According to PBE, RuCoNiSi6 [P3m1] has a volume of the conventional unit cell of 123.8 Å³ and a number of atoms in the cell of 9.